compound	symmetry	case	functional	remark	result
cuprite (Cu2O)	-	magnesium replacing copper adjacent to zinc replacing copper (Mg(Cu)–Zn(Cu))	HSE	-	net spin moment (charge +2) 0 μB
zinc-blende InP	F-43m	O on P's site next to a vacancy of P	HSE	the host may rearrange around O_P–v_P(0)	net spin moment (charge 0) 0 μB
monoclinic ZrO2	P21/c	Ca on Zr's site next to Nb on Zr's site	HSE	-	net spin moment (charge -1) 0 μB; net spin moment (charge -2) 1 μB; net spin moment (charge -3) 2 μB
wurtzite GaN	-	tin replacing gallium adjacent to an interstitial fluorine atom (Sn(Ga)–F(i))	HSE	-	net spin moment (charge +1) 1 μB; net spin moment (charge 0) 0 μB
wurtzite AlN	P63mc	Li on Al's site next to Y on Al's site	HSE	-	net spin moment (charge -1) 1 μB; net spin moment (charge -2) 0 μB
zinc-blende SiGe	F-43m	B on Ge's site next to Sn on Ge's site, an ordered alloy	HSE	B_Ge–Sn_Ge(-1) can rearrange into a lower defect	net spin moment (charge -1) 0 μB
2H-MoS2	-	carbon replacing sulfur adjacent to oxygen replacing sulfur (C(S)–O(S))	HSE	C_S–O_S(0) has its parts in two layers	net spin moment (charge 0) 0 μB
ferroelectric orthorhombic HfO2	-	hafnium monovacancy adjacent to an oxygen monovacancy (V(Hf)–V(O))	HSE	-	net spin moment (charge -2) 0 μB; net spin moment (charge -3) 1 μB
hexagonal La2O3	P-3m1	N on O's site next to N on O's site	HSE	N_O–N_O(+4) may not be converged; a level of N_O–N_O may be missing	net spin moment (charge +4) 0 μB
Ge-I	-	substitutional bismuth adjacent to an interstitial hydrogen atom (Bi(Ge)–H(i))	HSE	-	net spin moment (charge 0) 0 μB
diamond cubic Si	Fd-3m	interstitial O	HSE	-	net spin moment (charge 0) 0 μB
monoclinic Ga2O3	-	carbon replacing oxygen adjacent to a native gallium interstitial (C(O)–Ga(i))	HSE	C_O–Ga_i(+7) may not be converged	net spin moment (charge +7) 0 μB